Computed values

PBEsol+DMFT run on N3 Ti4 (space group No. 139) finished: Sommerfeld coefficient = 10.878 mJ/(mol K²)
PBEsol+DMFT run on C3 Nb1 Ta5 (space group No. 157) finished: Sommerfeld coefficient = 5.094 mJ/(mol K²)
PBEsol+DMFT run on HfTi2Al4 (space group I4/mmm) finished: Sommerfeld coefficient = 14.161 mJ/(mol K²)
PBEsol+DMFT run on Ge2 La1 Pd1 Pt1 (space group No. 119), fixed CaPdPtGe2 cell finished: Sommerfeld coefficient = 6.760 mJ/(mol K²)
PBEsol+DMFT run on cubic Laves phase ZrCo2 finished: Sommerfeld coefficient = 13.233 mJ/(mol K²)
PBEsol+DMFT run on Nb1 S3 Se3 Sn2 (space group No. 146) finished: Sommerfeld coefficient = 4.869 mJ/(mol K²)
PBEsol+DMFT run on Co4 Ga3 V1 (space group No. 139) finished: Sommerfeld coefficient = 48.696 mJ/(mol K²)
PBEsol+DMFT run on Au1 Co2 Hf1 (space group No. 123) finished: Sommerfeld coefficient = 25.292 mJ/(mol K²)
PBEsol+DMFT run on Ba1 Co2 Sn2 (space group No. 139) finished: Sommerfeld coefficient = 31.120 mJ/(mol K²)
PBEsol+DMFT run on infinite-layer CaCuO2 finished: Sommerfeld coefficient = 3.820 mJ/(mol K²)
PBEsol+DMFT run on YZrPd2Sb2 (space group P-3m1) finished: Sommerfeld coefficient = 6.702 mJ/(mol K²)
PBEsol+DMFT run on Ti3Te2Se (space group R32), on the lattice of Zr3Te2Se finished: Sommerfeld coefficient = 3.546 mJ/(mol K²)